First-principles data

[r²SCAN+rVV10] rhombohedral HfNa3Pm3S8 (space group R-3m, #166): in-plane (ab) electron effective mass = 0.45 m_e, m_e* along c = 1.8 m_e
[r²SCAN+U] triclinic AsNiO3 (space group P1, #1): m_e* at 13° from [110] = 2.0 m_e, m_e* at 13° from [1−10] = 4.7 m_e, electron effective mass m_e* at 12° from the (001) normal = 11 m_e
[r²SCAN+rVV10] C18H10Cl2N2O2 (space group P-1): m_e* at 30° from [101] = 2.6 m_e, m_e* at 32° from [10−1] = 5.3 m_e, effective electron mass at 8° to the b* axis = 14 m_e
[DFT-r2SCAN] triclinic AcF8HgK2 (space group P-1, #2): electron effective mass at 10° from the c axis = 15 m_e, effective electron mass at 10° to the a* axis = 24 m_e
[DFT-r2SCAN] orthorhombic MnS5Sr2Y (space group Cmc21, #36): m_e* along c = 1.9 m_e, effective mass of electrons along the crystallographic a axis = 2.8 m_e, electron effective mass m_e* along the b direction = 6.7 m_e
[r²SCAN+rVV10] orthorhombic C3H6MnN4O4 (space group Pca21, #29): m_e* along c = 3.8 m_e, effective mass of electrons along the crystallographic a axis = 6.7 m_e, electron effective mass m_e* along the b direction = 8.4 m_e
[r²SCAN+rVV10] GeTe (space group Cmcm): m_e* along c = 0.060 m_e, effective mass of electrons along the crystallographic a axis = 0.16 m_e, electron effective mass m_e* along the b direction = 1.1 m_e
[r²SCAN+U] La2NiGeO6 (space group C2/m): effective electron mass along a* = 1.6 m_e, m_e* along c = 3.0 m_e, electron effective mass m_e* along the b direction = 3.0 m_e
[DFT-r2SCAN] BaTiO3 (space group C2/m): electron effective mass m_e* along the b direction = 2.2 m_e, m_e* along c = 2.9 m_e, effective electron mass along a* = 10 m_e; vs experimental value: BaTiO3 (P4mm): electron mass = 6.5 m_e (n-type)
[r²SCAN+rVV10] tetragonal Cl5InTl4 (space group I4, #79): in-plane (ab) electron effective mass = 0.52 m_e, m_e* along c = 0.41 m_e
[DFT-r2SCAN] rhombohedral AsCdNTh (space group R-3m, #166): in-plane (ab) electron effective mass = 0.47 m_e, m_e* along c = 0.28 m_e
[DFT-r2SCAN] rhombohedral AgBa3BiO6 (space group R-3c, #167): in-plane (ab) electron effective mass = 0.55 m_e, m_e* along c = 0.47 m_e
[DFT-r2SCAN] orthorhombic NaO4PdPt (space group Imma, #74): effective mass of electrons along the crystallographic a axis = 1.2 m_e, m_e* along c = 1.5 m_e, electron effective mass m_e* along the b direction = 1.6 m_e
[r²SCAN+U] triclinic O5PSnV (space group P-1, #2): effective electron mass at 24° to the a* axis = 5.0 m_e, effective electron mass at 44° to the b* axis = 17 m_e, electron effective mass at 30° from the c axis = 33 m_e
[DFT-r2SCAN] monoclinic Ca2LuO6Sb (space group C2/m, #12): electron effective mass m_e* along the b direction = 0.41 m_e, effective electron mass along a* = 0.44 m_e, m_e* along c = 0.48 m_e
[r²SCAN+U] monoclinic FeO8RbRu2 (space group C2/m, #12): effective mass of electrons along the crystallographic a axis = 1.5 m_e, electron effective mass m_e* along the b direction = 4.8 m_e
[r²SCAN+rVV10] monoclinic Na3Pm2Se6Tm (space group C2/m, #12): effective mass of electrons along the crystallographic a axis = 0.45 m_e, electron effective mass m_e* along the b direction = 0.45 m_e, effective mass of electrons along the ab-plane normal = 0.65 m_e
[r²SCAN+rVV10] triclinic C13H11CoNO6 (space group P-1, #2): m_e* at 4° from [111] = 10 m_e, m_e* at 2° from [11−1] = 42 m_e
[r²SCAN+rVV10] rhombohedral InCmSe2 (space group R-3m, #166): in-plane (ab) electron effective mass = 0.60 m_e, m_e* along c = 2.4 m_e
[r²SCAN+rVV10] RbKPb2Cl6 (space group Amm2): effective mass of electrons along the crystallographic a axis = 0.19 m_e, m_e* along c = 1.4 m_e, electron effective mass m_e* along the b direction = 1.5 m_e
[r²SCAN+rVV10] triclinic PS4Sr (space group P-1, #2): effective electron mass at 17° to the a* axis = 1.9 m_e, electron effective mass m_e* at 16° from the (001) normal = 2.1 m_e, conduction-band effective mass at 12° to the b direction = 6.4 m_e
[r²SCAN+rVV10] K2CuBr4 (space group P4/mmm): in-plane (ab) electron effective mass = 5.3 m_e
[r²SCAN+rVV10] monoclinic AuBa2P3 (space group P21/c, #14): electron effective mass m_e* along the b direction = 0.47 m_e, m_e* at 10° from [10−1] = 1.2 m_e, m_e* at 27° from [101] = 1.3 m_e
[r²SCAN+rVV10] orthorhombic Ca3SnTe4 (space group Cmmm, #65): m_e* along c = 0.33 m_e, effective mass of electrons along the crystallographic a axis = 0.36 m_e, electron effective mass m_e* along the b direction = 0.63 m_e
[r²SCAN+rVV10] monoclinic C12H14CdCl4N2 (space group P21/c, #14): m_e* along c = 5.2 m_e, electron effective mass m_e* along the b direction = 6.3 m_e
[r²SCAN+U] orthorhombic Bi3CrO7 (space group C2221, #20): m_e* along c = 1.2 m_e, electron effective mass m_e* along the b direction = 1.6 m_e, effective mass of electrons along the crystallographic a axis = 2.1 m_e
[r²SCAN+rVV10] orthorhombic CsHgNaSe2 (space group Cmme, #67): electron effective mass m_e* along the b direction = 0.27 m_e, m_e* along c = 0.44 m_e, effective mass of electrons along the crystallographic a axis = 0.59 m_e
[r²SCAN+rVV10] rhombohedral BrH2Sc (space group R-3m, #166): in-plane (ab) electron effective mass = 0.89 m_e, m_e* along c = 1.2 m_e
[r²SCAN+rVV10] triclinic C11H18N4O5SZn (space group P-1, #2): effective mass of electrons along the crystallographic a axis = 1.2 m_e, electron effective mass m_e* at 9° from the (001) normal = 14 m_e, effective electron mass at 7° to the b* axis = 17 m_e
[DFT-r2SCAN] monoclinic La4O4Se4Ti (space group C2/m, #12): electron effective mass m_e* along the b direction = 0.29 m_e, effective electron mass at 8° to the a* axis = 9.6 m_e
[r²SCAN+rVV10] monoclinic Ce2K3PuTe6 (space group C2/m, #12): electron effective mass m_e* along the b direction = 22 m_e
[r²SCAN+rVV10] C11H9Cl2N3O (space group P-1): conduction-band effective mass at 7° to the b direction = 2.6 m_e, m_e* at 8° from a = 17 m_e